DFT-PBEsol predicts that Na₆CSe (P6̄m2, #187) has a volume of the unit cell (8 atoms) of 179.3 Å³ and a volume per atom of 22.42 Å³. r2SCAN-L gives AlTi₄N₂S (P6̄m2, #187) a volume of the unit cell (8 atoms) of 101.2 Å³ and a volume per atom of 12.65 Å³. DFT-r2SCAN gives LaGeAsO6 (P312) a volume of the unit cell of 110.7 Å³ and a number of atoms in the cell of 9. optPBE-vdW predicts that cubic Laves phase Ni₂Sc has a volume of the unit cell (24 atoms) of 332.0 Å³ and a volume per atom of 13.83 Å³. DFT-r2SCAN gives NiHoSb₂ (P4/nmm, #129) a volume of the unit cell of 175.5 Å³ and a number of atoms in the cell of 8. DFT (LDA) gives S (P3₁21, #152) (remark: doubtful: it relaxed to a cell whose proportions differ from the given one's by over 8%) a volume of the unit cell of 62.71 Å³, a number of atoms in the cell of 3 and a volume per atom of 20.90 Å³. DFT-r2SCAN predicts that AuPtZr (Pnma, #62) has a volume of the unit cell of 216.6 Å³ and a number of formula units Z of 4. rVV10 predicts that HfBr₃ (P6₃/mcm, #193) has a volume of the unit cell (Z = 2) of 243.4 Å³ and a volume per atom of 30.42 Å³. DFT-r2SCAN gives WMnN₂ (R3m, #160) a volume of the unit cell (hexagonal axes, Z = 3) of 121.4 Å³. DFT-r2SCAN predicts that Ti₄N₅ (P1̄, #2) has a volume of the unit cell of 276.2 Å³ and a number of atoms in the cell of 27. CAM-B3LYP+SOC predicts that Ga₂B₄As₃Sb₃ (P3m1, #156) has a volume of the unit cell of 225.3 Å³ and a number of formula units Z of 1. DFT-PBEsol gives Cu₃KS₂ (R3̄m, #166) a volume of the unit cell (hexagonal axes, 18 atoms) of 318.2 Å³ and a volume per atom of 17.68 Å³. DFT-r2SCAN predicts that ZrRb₃F₇ (Fmm2, #42) has a volume of the unit cell (44 atoms) of 837.3 Å³ and a volume per atom of 19.03 Å³. DFT-PBE predicts that Cu3FeS4 (P21/m) has a volume of the unit cell of 276.3 Å³ and a number of formula units Z of 2. DFT-r2SCAN predicts that In₃Zr₂Mg₃ (Pmmm, #47) has a volume of the unit cell (Z = 1) of 171.3 Å³. MACE-MPA-0 (machine-learned potential) predicts that Cu₄Ag₂As₂Se₃S₅ (Cm, #8) has a volume of the unit cell of 679.4 Å³ and a number of formula units Z of 2.